DFT results

crystal; space group; functional; result
monoclinic NaAl₂O₂(PO₄); C2/c; r2SCAN; "Bader partial charge averaged over Na sites 0.90 e; Bader partial charge averaged over Al sites 2.59 e; Bader partial charge averaged over P sites 3.91 e; Bader partial charge averaged over O sites -1.67 e"
orthorhombic CsNO₃; Pmmn; r2SCAN; "Bader partial charge averaged over Cs sites 0.92 e; Bader partial charge averaged over N sites 0.87 e; Bader partial charge averaged over O sites -0.60 e"